formula	theory	remark	result
cubic ErAuSn (110) deposited on tetragonal AlInAs₂ (112) [zincblende (110)]	r2SCAN+rVV10	-	work of separation W_sep 1.48 J/m²; closest atomic contact across the interface 2.55 Å; dipole potential step across the interface -0.45 eV
cubic TaC (100) deposited on hexagonal ZnO (10-10)	r2SCAN+rVV10	this method failed a lab check: work of separation	work of separation W_sep 1.53 J/m²
MAX-phase Ti₂GaN (10-11) deposited on tetragonal Cu₂CdSiTe₄ (001)	r2SCAN+rVV10	this method failed a lab check: work of separation	work of separation W_sep 1.14 J/m²
rhombohedral Bi (01-12) deposited on tetragonal PrOBr (001)	r2SCAN+rVV10	this method failed a lab check: work of separation	work of separation W_sep 0.244 J/m²